BiNO2F6 in Cmmm by PBEsol+D3(BJ) (remark: doubtful: it relaxed to a cell whose proportions differ from the given one's by over 8%) => calculated band gap 1.99 eV
PuAgBaS3 in Cmcm by HSE06 hybrid DFT => calculated band gap 1.63 eV
ZrPbN2 in R-3m by HISS => calculated band gap 0.64 eV
NbMgLa2O6 in R-3 by HSE06 hybrid DFT => calculated band gap 1.92 eV
NaAuS4O14 in P21/c by HSE06 hybrid DFT => calculated band gap 3.67 eV
PbBaCs2F6 in Fm-3m by HSE06 hybrid DFT => calculated band gap 5.77 eV
CaC2 in C2/c, on the lattice of SrC2 by SCAN+rVV10 => calculated band gap 2.77 eV
NiFe3Cr2P6O24 in P1 by r2SCAN+U => calculated band gap 0.32 eV
Ag2CdSiTeSe3 in Pc by HSE06 hybrid DFT => calculated band gap 1.67 eV
Sc3OS in Cmcm by HSE06 hybrid DFT => calculated band gap 0.00 eV
Fe2Se3O12 in P2_1/c by HSE06 hybrid DFT => calculated band gap 3.84 eV
AlTaTi(10-10) in P6_3/mmc, 7.9 Å film by HSE06 hybrid DFT => calculated band gap 0.00 eV